Simulation summary

crystal; symmetry; functional; result
Co3ZnN; Pm-3m; r²SCAN; "mass density 8.27 g cm⁻³; ΔE vs. competing phases -24 meV/atom; atomisation energy per atom 4.14 eV atom⁻¹; density of states at the Fermi energy 0.50 per eV per atom"
C3Cr2Sc2; C2/m, monoclinic; r²SCAN; "3d-projected electron count per Sc site in the occupied bands 1.8; 3d-projected electron count per Cr site in the occupied bands 5.0; centroid of the occupied Cr 3d PDOS (EF = 0) -2.56 eV; 2p-projected electron count per C site in the occupied bands 3.3; centroid of the occupied C 2p PDOS (EF = 0) -3.43 eV"